Calculated properties

When PoSeTh in Pnma, no. 62 is calculated with r²SCAN+rVV10, the energy above hull is 0.0 meV/atom, the cohesive energy is 5.47 eV/atom, the density is 9.87 g/cm³ and the formation energy with spin-orbit coupling is -1.571 eV/atom. When Na2Fe2Br7 in P1 is calculated with r²SCAN+U+rVV10, the energy above hull is 77 meV/atom and the density is 3.57 g/cm³. When CrCsKO4 in P21/m, no. 11 is calculated with DFT-r2SCAN, the energy above hull is 15 meV/atom, the cohesive energy is 4.48 eV/atom and the density is 3.58 g/cm³. We ran DFT-r2SCAN on Ba2O5Os in Pnma, no. 62 and found that its energy above hull is 0.0 meV/atom, its cohesive energy is 5.56 eV/atom, its density is 7.52 g/cm³ and its formation energy with spin-orbit coupling is -2.263 eV/atom.